Calculated properties

r2SCAN + spin-orbit coupling run on GaCdAgTe3 (#8) (remark: The undoped crystal's own electrons and holes change the coefficient by 10 μV/K or more up to 10¹⁹ per cm³ at 600 K and up to 10¹⁹ at 900 K, and the second set's often at heavier doping and lower temperature too. Those values, of which some even have their sign reversed, hang on the gap, and on giving electrons and holes the same relaxation time. r2SCAN usually makes a gap too narrow. HSE06 gives these bands a gap of 0.61 eV) finished: undoped σ/τ along the least conducting axis at 300 K = 0.0064 ×10¹⁸ per Ω m s, undoped σ/τ along the least conducting axis at 600 K = 0.16 ×10¹⁸ per Ω m s, undoped σ/τ along the least conducting axis at 900 K = 0.50 ×10¹⁸ per Ω m s
HSE06 + spin-orbit coupling run on InBiTe (#62) finished: undoped electrical conductivity over relaxation time at 300 K = 0.0017 ×10¹⁸ per Ω m s, undoped electrical conductivity over relaxation time at 600 K = 0.16 ×10¹⁸ per Ω m s, undoped electrical conductivity over relaxation time at 900 K = 0.97 ×10¹⁸ per Ω m s
HSE06 + spin-orbit coupling run on Be2SnSiAs4 (I-4) finished: ratio of a-axis electrical conductivity to relaxation time at 600 K without doping = 2.5e-05 ×10¹⁸ per Ω m s, ratio of a-axis electrical conductivity to relaxation time at 900 K without doping = 0.0027 ×10¹⁸ per Ω m s, undoped conductivity σ along lattice vector c divided by scattering time τ at 600 K = 1.4e-05 ×10¹⁸ per Ω m s, undoped conductivity σ along lattice vector c divided by scattering time τ at 900 K = 0.0015 ×10¹⁸ per Ω m s
r2SCAN + spin-orbit coupling run on Mo2BiAgO8 (#119) finished: ratio of a-axis electrical conductivity to relaxation time at 900 K without doping = 9.4e-05 ×10¹⁸ per Ω m s, undoped conductivity σ along lattice vector c divided by scattering time τ at 900 K = 0.00015 ×10¹⁸ per Ω m s
r2SCAN + spin-orbit coupling run on CuYCaS3 (#63) finished: undoped electrical conductivity over relaxation time at 900 K = 0.00063 ×10¹⁸ per Ω m s
r2SCAN + spin-orbit coupling run on CuYSeS (#156) finished: undoped electrical conductivity over relaxation time at 900 K = 0.0020 ×10¹⁸ per Ω m s
r2SCAN + spin-orbit coupling run on Bi2YO4Cl (#123) finished: undoped electrical conductivity over relaxation time at 900 K = 0.00023 ×10¹⁸ per Ω m s
r2SCAN + spin-orbit coupling run on ScY3S6 (#11) finished: ratio of electrical conductivity to relaxation time along the highest-conductivity axis at 600 K without doping = 1.9e-05 ×10¹⁸ per Ω m s, ratio of electrical conductivity to relaxation time along the highest-conductivity axis at 900 K without doping = 0.0022 ×10¹⁸ per Ω m s, second-largest eigenvalue of the σ/τ tensor at zero doping and 600 K = 1.7e-05 ×10¹⁸ per Ω m s, second-largest eigenvalue of the σ/τ tensor at zero doping and 900 K = 0.0020 ×10¹⁸ per Ω m s, undoped σ/τ along the least conducting axis at 600 K = 6.2e-06 ×10¹⁸ per Ω m s, undoped σ/τ along the least conducting axis at 900 K = 0.00070 ×10¹⁸ per Ω m s
r2SCAN + spin-orbit coupling run on AuCu2SbS4 (#121) (remark: The undoped crystal's own electrons and holes change the coefficient by 10 μV/K or more up to 10²⁰ per cm³ at 300 K, up to 10²⁰ at 600 K and up to 10²¹ at 900 K, and the second set's often at heavier doping and lower temperature too. Those values hang on the overlap, and on giving electrons and holes the same relaxation time. r2SCAN can close a real gap. HSE06 gives these bands a gap of 0.34 eV) finished: ratio of a-axis electrical conductivity to relaxation time at 300 K without doping = 4.2 ×10¹⁸ per Ω m s, ratio of a-axis electrical conductivity to relaxation time at 600 K without doping = 8.5 ×10¹⁸ per Ω m s, ratio of a-axis electrical conductivity to relaxation time at 900 K without doping = 14 ×10¹⁸ per Ω m s, undoped conductivity σ along lattice vector c divided by scattering time τ at 300 K = 3.7 ×10¹⁸ per Ω m s, undoped conductivity σ along lattice vector c divided by scattering time τ at 600 K = 7.8 ×10¹⁸ per Ω m s, undoped conductivity σ along lattice vector c divided by scattering time τ at 900 K = 13 ×10¹⁸ per Ω m s
r2SCAN + spin-orbit coupling run on Ti2HfN4 (#63) (remark: The undoped crystal's own electrons and holes change the coefficient by 10 μV/K or more up to 10²¹ per cm³ at 300 K, up to 10²¹ at 600 K and up to 10²¹ at 900 K, and the second set's often at heavier doping and lower temperature too. Those values hang on the overlap, and on giving electrons and holes the same relaxation time. r2SCAN can close a real gap. HSE06 gives these bands no gap) finished: undoped electrical conductivity over relaxation time at 300 K = 29 ×10¹⁸ per Ω m s, undoped electrical conductivity over relaxation time at 600 K = 30 ×10¹⁸ per Ω m s, undoped electrical conductivity over relaxation time at 900 K = 32 ×10¹⁸ per Ω m s
HSE06 + spin-orbit coupling run on In4Se3 (#58) finished: ratio of a-axis electrical conductivity to relaxation time at 300 K without doping = 1.1e-05 ×10¹⁸ per Ω m s, ratio of a-axis electrical conductivity to relaxation time at 600 K without doping = 0.0083 ×10¹⁸ per Ω m s, ratio of a-axis electrical conductivity to relaxation time at 900 K without doping = 0.10 ×10¹⁸ per Ω m s, intrinsic electrical conductivity in the b direction divided by the relaxation time at 300 K = 2e-05 ×10¹⁸ per Ω m s, intrinsic electrical conductivity in the b direction divided by the relaxation time at 600 K = 0.014 ×10¹⁸ per Ω m s, intrinsic electrical conductivity in the b direction divided by the relaxation time at 900 K = 0.16 ×10¹⁸ per Ω m s
r2SCAN + spin-orbit coupling run on Ag2IF·H2O (P21) finished: undoped electrical conductivity over relaxation time at 900 K = 0.00084 ×10¹⁸ per Ω m s
r2SCAN + spin-orbit coupling run on 2-MnP4 (remark: The undoped crystal's own electrons and holes change the coefficient by 10 μV/K or more up to 10¹⁸ per cm³ at 600 K and up to 10²⁰ at 900 K, and the second set's often at heavier doping and lower temperature too. Those values, of which some even have their sign reversed, hang on the gap, and on giving electrons and holes the same relaxation time. r2SCAN usually makes a gap too narrow. HSE06 gives these bands a gap of 1.52 eV) finished: ratio of electrical conductivity to relaxation time along the highest-conductivity axis at 300 K without doping = 1.8e-05 ×10¹⁸ per Ω m s, ratio of electrical conductivity to relaxation time along the highest-conductivity axis at 600 K without doping = 0.026 ×10¹⁸ per Ω m s, ratio of electrical conductivity to relaxation time along the highest-conductivity axis at 900 K without doping = 0.39 ×10¹⁸ per Ω m s, second-largest eigenvalue of the σ/τ tensor at zero doping and 300 K = 1e-05 ×10¹⁸ per Ω m s, second-largest eigenvalue of the σ/τ tensor at zero doping and 600 K = 0.020 ×10¹⁸ per Ω m s, second-largest eigenvalue of the σ/τ tensor at zero doping and 900 K = 0.34 ×10¹⁸ per Ω m s
r2SCAN + spin-orbit coupling run on Au2TeS (Cm) (remark: The undoped crystal's own electrons and holes change the coefficient by 10 μV/K or more up to 10²⁰ per cm³ at 300 K, up to 10²¹ at 600 K and up to 10²¹ at 900 K, and the second set's often at heavier doping and lower temperature too. Those values, of which some even have their sign reversed, hang on the overlap, and on giving electrons and holes the same relaxation time. r2SCAN can close a real gap. HSE06 gives these bands no gap) finished: undoped σ/τ along the least conducting axis at 300 K = 7.7 ×10¹⁸ per Ω m s, undoped σ/τ along the least conducting axis at 600 K = 9.1 ×10¹⁸ per Ω m s, undoped σ/τ along the least conducting axis at 900 K = 11 ×10¹⁸ per Ω m s
HSE06 + spin-orbit coupling run on GaZnAgTe3 (#8) finished: undoped electrical conductivity over relaxation time at 600 K = 0.00088 ×10¹⁸ per Ω m s, undoped electrical conductivity over relaxation time at 900 K = 0.028 ×10¹⁸ per Ω m s
r2SCAN + spin-orbit coupling run on antiperovskite AlDy3C (remark: The undoped crystal's own electrons and holes change the coefficient by 10 μV/K or more up to 10²⁰ per cm³ at 300 K, up to 10²¹ at 600 K and up to 10²¹ at 900 K, and the second set's often at heavier doping and lower temperature too. Those values, of which some even have their sign reversed, hang on the overlap, and on giving electrons and holes the same relaxation time. r2SCAN can close a real gap. In the DFT code and without spin-orbit coupling, HSE06 gives these bands no gap) finished: undoped electrical conductivity over relaxation time at 300 K = 10 ×10¹⁸ per Ω m s, undoped electrical conductivity over relaxation time at 600 K = 16 ×10¹⁸ per Ω m s, undoped electrical conductivity over relaxation time at 900 K = 24 ×10¹⁸ per Ω m s
r2SCAN + spin-orbit coupling run on Rb2S3 (#36) finished: undoped electrical conductivity over relaxation time at 900 K = 0.00068 ×10¹⁸ per Ω m s
r2SCAN + spin-orbit coupling run on defect chalcopyrite ZnGa2Te4 (I-4) finished: ratio of a-axis electrical conductivity to relaxation time at 600 K without doping = 6e-05 ×10¹⁸ per Ω m s, ratio of a-axis electrical conductivity to relaxation time at 900 K without doping = 0.0056 ×10¹⁸ per Ω m s, undoped conductivity σ along lattice vector c divided by scattering time τ at 600 K = 6.1e-05 ×10¹⁸ per Ω m s, undoped conductivity σ along lattice vector c divided by scattering time τ at 900 K = 0.0053 ×10¹⁸ per Ω m s
r2SCAN + spin-orbit coupling run on WO3 (#57) finished: ratio of a-axis electrical conductivity to relaxation time at 900 K without doping = 4.1e-05 ×10¹⁸ per Ω m s, intrinsic electrical conductivity in the b direction divided by the relaxation time at 900 K = 0.00033 ×10¹⁸ per Ω m s, undoped conductivity σ along lattice vector c divided by scattering time τ at 900 K = 0.00041 ×10¹⁸ per Ω m s
r2SCAN + spin-orbit coupling run on CdZnO2 (Pmn21) (remark: The undoped crystal's own electrons and holes change the coefficient by 10 μV/K or more up to 10¹⁹ per cm³ at 600 K and up to 10²⁰ at 900 K, and the second set's often at heavier doping and lower temperature too. Those values, of which some even have their sign reversed, hang on the gap, and on giving electrons and holes the same relaxation time. r2SCAN usually makes a gap too narrow. HSE06 gives these bands a gap of 1.47 eV) finished: undoped conductivity σ along lattice vector c divided by scattering time τ at 300 K = 0.0019 ×10¹⁸ per Ω m s, undoped conductivity σ along lattice vector c divided by scattering time τ at 600 K = 0.19 ×10¹⁸ per Ω m s, undoped conductivity σ along lattice vector c divided by scattering time τ at 900 K = 1.0 ×10¹⁸ per Ω m s
r2SCAN + spin-orbit coupling run on Sr4AsNTe (#63) (remark: The undoped crystal's own electrons and holes change the coefficient by 10 μV/K or more up to 10¹⁹ per cm³ at 900 K, and the second set's often at heavier doping and lower temperature too. Those values hang on the gap, and on giving electrons and holes the same relaxation time. r2SCAN usually makes a gap too narrow. HSE06 gives these bands a gap of 1.13 eV) finished: ratio of a-axis electrical conductivity to relaxation time at 600 K without doping = 0.0088 ×10¹⁸ per Ω m s, ratio of a-axis electrical conductivity to relaxation time at 900 K without doping = 0.14 ×10¹⁸ per Ω m s, intrinsic electrical conductivity in the b direction divided by the relaxation time at 600 K = 0.0024 ×10¹⁸ per Ω m s, intrinsic electrical conductivity in the b direction divided by the relaxation time at 900 K = 0.037 ×10¹⁸ per Ω m s, undoped conductivity σ along lattice vector c divided by scattering time τ at 600 K = 0.0089 ×10¹⁸ per Ω m s, undoped conductivity σ along lattice vector c divided by scattering time τ at 900 K = 0.15 ×10¹⁸ per Ω m s
r2SCAN + spin-orbit coupling run on Ga4GeSb2Te (#121) (remark: The undoped crystal's own electrons and holes change the coefficient by 10 μV/K or more up to 10¹⁸ per cm³ at 600 K and up to 10¹⁹ at 900 K, and the second set's often at heavier doping and lower temperature too. Those values, of which some even have their sign reversed, hang on the gap, and on giving electrons and holes the same relaxation time. r2SCAN usually makes a gap too narrow. HSE06 gives these bands a gap of 0.74 eV) finished: undoped electrical conductivity over relaxation time at 300 K = 0.00056 ×10¹⁸ per Ω m s, undoped electrical conductivity over relaxation time at 600 K = 0.080 ×10¹⁸ per Ω m s, undoped electrical conductivity over relaxation time at 900 K = 0.57 ×10¹⁸ per Ω m s
r2SCAN + spin-orbit coupling run on ReP3 (#62) (remark: The undoped crystal's own electrons and holes change the coefficient by 10 μV/K or more up to 10¹⁸ per cm³ at 300 K, up to 10²⁰ at 600 K and up to 10²⁰ at 900 K, and the second set's often at heavier doping and lower temperature too. Those values, of which some even have their sign reversed, hang on the gap, and on giving electrons and holes the same relaxation time. r2SCAN usually makes a gap too narrow) finished: ratio of a-axis electrical conductivity to relaxation time at 300 K without doping = 0.28 ×10¹⁸ per Ω m s, ratio of a-axis electrical conductivity to relaxation time at 600 K without doping = 1.8 ×10¹⁸ per Ω m s, ratio of a-axis electrical conductivity to relaxation time at 900 K without doping = 3.9 ×10¹⁸ per Ω m s, intrinsic electrical conductivity in the b direction divided by the relaxation time at 300 K = 0.064 ×10¹⁸ per Ω m s, intrinsic electrical conductivity in the b direction divided by the relaxation time at 600 K = 0.99 ×10¹⁸ per Ω m s, intrinsic electrical conductivity in the b direction divided by the relaxation time at 900 K = 4.0 ×10¹⁸ per Ω m s
r2SCAN + spin-orbit coupling run on In8PtO8 (#225) (remark: The undoped crystal's own electrons and holes change the coefficient by 10 μV/K or more up to 10¹⁸ per cm³ at 900 K, and the second set's often at heavier doping and lower temperature too. Those values hang on the gap, and on giving electrons and holes the same relaxation time. r2SCAN usually makes a gap too narrow. HSE06 gives these bands a gap of 1.66 eV) finished: undoped electrical conductivity over relaxation time at 900 K = 0.023 ×10¹⁸ per Ω m s
r2SCAN + spin-orbit coupling run on Sn4CaTe5 (#71) (remark: The undoped crystal's own electrons and holes change the coefficient by 10 μV/K or more up to 10¹⁸ per cm³ at 600 K and up to 10¹⁹ at 900 K, and the second set's often at heavier doping and lower temperature too. Those values hang on the gap, and on giving electrons and holes the same relaxation time. r2SCAN usually makes a gap too narrow. HSE06 gives these bands a gap of 0.40 eV) finished: ratio of a-axis electrical conductivity to relaxation time at 300 K without doping = 0.0059 ×10¹⁸ per Ω m s, ratio of a-axis electrical conductivity to relaxation time at 600 K without doping = 0.26 ×10¹⁸ per Ω m s, ratio of a-axis electrical conductivity to relaxation time at 900 K without doping = 1.4 ×10¹⁸ per Ω m s, intrinsic electrical conductivity in the b direction divided by the relaxation time at 300 K = 0.0080 ×10¹⁸ per Ω m s, intrinsic electrical conductivity in the b direction divided by the relaxation time at 600 K = 0.36 ×10¹⁸ per Ω m s, intrinsic electrical conductivity in the b direction divided by the relaxation time at 900 K = 2.0 ×10¹⁸ per Ω m s
r2SCAN + spin-orbit coupling run on VBa4N4 (#2) (remark: The undoped crystal's own electrons and holes change the coefficient by 10 μV/K or more up to 10¹⁹ per cm³ at 300 K, up to 10²⁰ at 600 K and up to 10²⁰ at 900 K, and the second set's often at heavier doping and lower temperature too. Those values, of which some even have their sign reversed, hang on the gap, and on giving electrons and holes the same relaxation time. r2SCAN usually makes a gap too narrow. HSE06 gives these bands a gap of 0.36 eV) finished: ratio of electrical conductivity to relaxation time along the highest-conductivity axis at 300 K without doping = 0.31 ×10¹⁸ per Ω m s, ratio of electrical conductivity to relaxation time along the highest-conductivity axis at 600 K without doping = 3.3 ×10¹⁸ per Ω m s, ratio of electrical conductivity to relaxation time along the highest-conductivity axis at 900 K without doping = 8.1 ×10¹⁸ per Ω m s, second-largest eigenvalue of the σ/τ tensor at zero doping and 300 K = 0.11 ×10¹⁸ per Ω m s, second-largest eigenvalue of the σ/τ tensor at zero doping and 600 K = 1.1 ×10¹⁸ per Ω m s, second-largest eigenvalue of the σ/τ tensor at zero doping and 900 K = 2.7 ×10¹⁸ per Ω m s
r2SCAN + spin-orbit coupling run on Bi3AsTe3 (#11) (remark: The undoped crystal's own electrons and holes change the coefficient by 10 μV/K or more up to 10²⁰ per cm³ at 300 K, up to 10²¹ at 600 K and up to 10²¹ at 900 K, and the second set's often at heavier doping and lower temperature too. Those values, of which some even have their sign reversed, hang on the overlap, and on giving electrons and holes the same relaxation time. r2SCAN can close a real gap. HSE06 gives these bands no gap) finished: undoped σ/τ along the least conducting axis at 300 K = 6.4 ×10¹⁸ per Ω m s, undoped σ/τ along the least conducting axis at 600 K = 13 ×10¹⁸ per Ω m s, undoped σ/τ along the least conducting axis at 900 K = 22 ×10¹⁸ per Ω m s
r2SCAN + spin-orbit coupling run on GaInCu2Te4 (#82) (remark: The undoped crystal's own electrons and holes change the coefficient by 10 μV/K or more up to 10¹⁸ per cm³ at 600 K and up to 10¹⁹ at 900 K, and the second set's often at heavier doping and lower temperature too. Those values, of which some even have their sign reversed, hang on the gap, and on giving electrons and holes the same relaxation time. r2SCAN usually makes a gap too narrow. HSE06 gives these bands a gap of 1.00 eV) finished: ratio of a-axis electrical conductivity to relaxation time at 300 K without doping = 0.00011 ×10¹⁸ per Ω m s, ratio of a-axis electrical conductivity to relaxation time at 600 K without doping = 0.028 ×10¹⁸ per Ω m s, ratio of a-axis electrical conductivity to relaxation time at 900 K without doping = 0.25 ×10¹⁸ per Ω m s, undoped conductivity σ along lattice vector c divided by scattering time τ at 300 K = 9.7e-05 ×10¹⁸ per Ω m s, undoped conductivity σ along lattice vector c divided by scattering time τ at 600 K = 0.025 ×10¹⁸ per Ω m s, undoped conductivity σ along lattice vector c divided by scattering time τ at 900 K = 0.21 ×10¹⁸ per Ω m s
r2SCAN + spin-orbit coupling run on SnHgCu2Te2S2 (#42) (remark: The undoped crystal's own electrons and holes change the coefficient by 10 μV/K or more up to 10²⁰ per cm³ at 300 K, up to 10²⁰ at 600 K and up to 10²¹ at 900 K, and the second set's often at heavier doping and lower temperature too. Those values, of which some even have their sign reversed, hang on the overlap, and on giving electrons and holes the same relaxation time. r2SCAN can close a real gap. HSE06 gives these bands a gap of 0.23 eV) finished: undoped conductivity σ along lattice vector c divided by scattering time τ at 300 K = 4.4 ×10¹⁸ per Ω m s, undoped conductivity σ along lattice vector c divided by scattering time τ at 600 K = 6.2 ×10¹⁸ per Ω m s, undoped conductivity σ along lattice vector c divided by scattering time τ at 900 K = 8.9 ×10¹⁸ per Ω m s
r2SCAN + spin-orbit coupling run on Cd2HgO3 (#44) (remark: The undoped crystal's own electrons and holes change the coefficient by 10 μV/K or more up to 10²⁰ per cm³ at 300 K, up to 10²⁰ at 600 K and up to 10²¹ at 900 K, and the second set's often at heavier doping and lower temperature too. Those values, of which some even have their sign reversed, hang on the gap, and on giving electrons and holes the same relaxation time. r2SCAN usually makes a gap too narrow. HSE06 gives these bands a gap of 0.29 eV) finished: undoped conductivity σ along lattice vector c divided by scattering time τ at 300 K = 0.83 ×10¹⁸ per Ω m s, undoped conductivity σ along lattice vector c divided by scattering time τ at 600 K = 3.4 ×10¹⁸ per Ω m s, undoped conductivity σ along lattice vector c divided by scattering time τ at 900 K = 6.6 ×10¹⁸ per Ω m s
r2SCAN + spin-orbit coupling run on PtS2 (R-3m) (remark: The undoped crystal's own electrons and holes change the coefficient by 10 μV/K or more up to 10¹⁸ per cm³ at 900 K, and the second set's often at heavier doping and lower temperature too. Those values hang on the gap, and on giving electrons and holes the same relaxation time. r2SCAN usually makes a gap too narrow. HSE06 gives these bands a gap of 2.11 eV) finished: ratio of a-axis electrical conductivity to relaxation time at 900 K without doping = 0.0038 ×10¹⁸ per Ω m s, undoped conductivity σ along lattice vector c divided by scattering time τ at 900 K = 0.0014 ×10¹⁸ per Ω m s
r2SCAN + spin-orbit coupling run on In2ZnTe4 (#82) finished: undoped electrical conductivity over relaxation time at 600 K = 5.3e-05 ×10¹⁸ per Ω m s, undoped electrical conductivity over relaxation time at 900 K = 0.0046 ×10¹⁸ per Ω m s